Calculated properties

## LaNiGa (space group P63/mmc)
PET-OMat-S (machine-learned potential) results
remark: doubtful: it relaxed to a cell whose proportions differ from the given one's by over 8%
unit cell volume: 127.2 Å³
number of formula units Z: 2

## LaNi6Y2 (space group P6/mmm, No. 191)
r2SCAN meta-GGA results
unit cell volume (Z = 1): 159.7 Å³
volume per atom: 17.74 Å³

## CoPtSi2 (space group P4/mmm, No. 123)
DFT (PBEsol) results
volume of the unit cell (Z = 1): 49.04 Å³

## N4Nb3Ni (space group Immm, No. 71)
r2SCAN meta-GGA results
volume of the unit cell: 356.2 Å³
number of formula units Z: 4
volume per atom: 11.13 Å³